DFT results

We ran r2SCAN on molybdenum nickel boride (Immm) and found that its elastic constant (C11) is 539 GPa, its elastic constant (C12) is 209 GPa, its elastic constant (C13) is 237 GPa, its elastic constant (C22) is 560 GPa, its elastic constant (C23) is 157 GPa and its elastic constant (C33) is 537 GPa.

When Cu2Sc7Te2 (Imm2) is calculated with r2SCAN, the elastic constant (C11) is 111 GPa, the elastic constant (C12) is 56.7 GPa, the elastic constant (C13) is 51.1 GPa, the elastic constant (C22) is 128 GPa, the elastic constant (C23) is 49.0 GPa and the elastic constant (C33) is 113 GPa.